Q: What does r²SCAN give for Sc6TcTl2 (P-62m)?
A: The modulus of the Tc atomic spin moment with SO coupling is 0.28 μB and the total spin magnetic moment with spin-orbit coupling is 1.62 μB per formula unit.